| crystal | symmetry | method | remark | result |
|---|---|---|---|---|
| Sc2FeAl8 | P4/mmm | r²SCAN | - | cell volume (11 atoms) 182.2 Å³ |
| AgIn₃As₂S₂ | P4̄m2, tetragonal | r2SCAN+rVV10 | - | unit cell volume 209.2 Å³; number of atoms in the cell 8 |
| pyrite-type CdS₂ | - | CHGNet 0.3.0+D3(BJ) (machine-learned potential) | - | unit cell volume (Z = 4) 247.0 Å³ |
| Cu₂ZnGa₂Se₃S₂ | Cm, monoclinic | MACE-MPA-0 (machine-learned potential) | - | unit-cell volume (Z = 2) 429.6 Å³ |
| SrTiO₃ | P4mm, tetragonal | SevenNet-l3i5 (machine-learned potential) | - | cell volume V 61.78 Å³; number of atoms in the cell 5 |
| W₂PtSe₂Te₄ | P3m1, trigonal | rev-vdW-DF2 | - | volume of the conventional unit cell 221.5 Å³; number of atoms in the cell 9 |
| Ta₂CSn | R3̄m, rhombohedral | r2SCAN+SOC | - | unit cell volume (hexagonal axes) 189.7 Å³; number of formula units Z 3; volume per atom 15.80 Å³ |
| WCo₇ | Pmm2, orthorhombic | PET-OMat-S (machine-learned potential) | - | volume of the conventional unit cell (Z = 1) 91.38 Å³ |
| KCdSb | P4/nmm, tetragonal | PBE | - | conventional cell volume 196.8 Å³; number of atoms in the cell 6; volume per atom 32.79 Å³ |
| MgHg₂Zn₂Se₅ | I4̄m2, tetragonal | PET-MAD-S 1.6 (machine-learned potential) | - | cell volume 522.1 Å³; number of atoms in the cell 20 |
| AuIn₂Sn₂Sb | R3̄m, rhombohedral | PET-OMat-S (machine-learned potential) | - | conventional cell volume (hexagonal axes, 18 atoms) 480.2 Å³; volume per atom 26.68 Å³ |
| Y₂SbAs | P4/mmm, tetragonal | PET-OMAD-S (machine-learned potential) | - | volume of the conventional unit cell 105.0 Å³; number of formula units Z 1 |
| AgCu₂GaTe₄ | Fmm2, orthorhombic | r²SCAN | - | volume of the unit cell (Z = 4) 881.0 Å³ |
| Ti₅Al₂CN₂ | R3m, rhombohedral | r²SCAN | - | cell volume V (hexagonal axes) 377.4 Å³; number of formula units Z 3 |
| Mg₂Ge₃O₈ | P6₃mc, hexagonal | r²SCAN | - | cell volume (Z = 2) 266.8 Å³; volume per atom 10.26 Å³ |
| BaCuIn | C2/m, monoclinic | PET-OMat-S (machine-learned potential) | - | conventional cell volume (12 atoms) 351.2 Å³ |
| trigonal Se | P3121 | LDA | doubtful: it relaxed to a cell whose proportions differ from the given one's by over 8% | cell volume V 69.07 Å³; number of atoms in the cell 3; volume per atom 23.02 Å³ |
| HfSnSi₂O₈ | Cmm2, orthorhombic | SevenNet-l3i5 (machine-learned potential) | - | volume of the unit cell 245.7 Å³; number of formula units Z 2; volume per atom 10.24 Å³ |
| Os2CoGe | I4/mcm | r²SCAN | - | cell volume (16 atoms) 218.2 Å³ |
| Li₄HgNiO₃ | P4/mmm, tetragonal | r²SCAN | - | unit-cell volume (Z = 1) 94.14 Å³ |
| B4 MgSe | - | MACE-MPA-0+D3(BJ) (machine-learned potential) | - | volume of the unit cell 104.4 Å³; number of formula units Z 2 |
| MgFe₂Br₆ | Pnnm, orthorhombic | r2SCAN+U+rVV10 | - | cell volume V (18 atoms) 451.4 Å³ |
| Ti4WGe5Sb5 | P4/n | r²SCAN | - | cell volume V 557.7 Å³; number of formula units Z 2 |
| Mg2TiO4 | I4/mmm | r²SCAN | - | unit cell volume (14 atoms) 141.5 Å³ |
| TaNb | R3̄m, rhombohedral | PBEsol | - | unit cell volume (hexagonal axes) 105.2 Å³; number of atoms in the cell 6; volume per atom 17.54 Å³ |
| AgNbF6 | R-3 | r2SCAN+rVV10 | - | volume of the conventional unit cell (hexagonal axes) 361.0 Å³; number of atoms in the cell 24 |
| Ta₄SnTe | Pmma, orthorhombic | PBE | - | unit cell volume 246.0 Å³; number of formula units Z 2 |
| Mn₂GaSi | P4/mmm, tetragonal | PET-OMat-S (machine-learned potential) | - | volume of the unit cell (4 atoms) 50.37 Å³ |
| TiMoN₂ | P3m1, trigonal | PBE | - | volume of the unit cell (Z = 4) 159.1 Å³ |
| HgAlS₂ | C2/m, monoclinic | r2SCAN+rVV10 | - | cell volume V (16 atoms) 371.4 Å³ |
| NbW₃ | Immm, orthorhombic | HSE06 | - | cell volume (8 atoms) 129.5 Å³ |
| Co₂Cu₇Sn₃ | Imm2, orthorhombic | r²SCAN | - | volume of the unit cell 328.9 Å³; number of atoms in the cell 24 |